Task: estimate the r²SCAN result for Li3Mn2PuSe6 [C2/m].
Answer: m(Mn) 4.16 Bohr magnetons and m(Pu) 4.42 Bohr magnetons

Q: What does r2SCAN+rVV10 give for orthorhombic OsAs<sub>2</sub>(101)/tetragonal PrOCl(001)?
A: The interface separation energy is 0.32 J/m², the minimum distance across the interface d<sub>min</sub> is 2.65 Å and the interface dipole potential is 0.54 eV.

Task: estimate the vdW-DF2 result for Al<sub>2</sub>GaScN<sub>4</sub> [Pmm2, no. 25].
Answer: ΔH<sub>f</sub> -1.3 eV/atom

Q: What does r2SCAN with HSE06 band edges give for the Mg<sub>Ga</sub> defect in GaIn<sub>3</sub>O<sub>6</sub> [Ia-3, no. 206] (remark: further charges may be stable)?
A: The zero-phonon line for electron capture in charge state 0 is 1.95 eV, the Franck–Condon relaxation energy on electron trapping by the 0 charge state is 0.71 eV, the mean phonon energy E<sub>ph</sub> for capture of an electron by the 0 charge state is 52 meV, the lower limit on the Huang–Rhys factor for electron capture by a center of charge 0 is 13.7, the classical electron capture barrier for charge state 0 is 0.53 eV and the PL peak position for radiative electron capture by the 0 charge state is 1.23 eV.